DFT results

At the DFT-r2SCAN level, a He interstitial defect in orthorhombic scandium hafnium nitride (Sc4HfN5) in Immm, orthorhombic shows a He–host binding energy for a single guest atom of -3.47 eV, an effective volume of one added helium atom of 4.9 Å³ and a net spin moment change of the simulation cell after inserting one helium atom of 0.00 μB.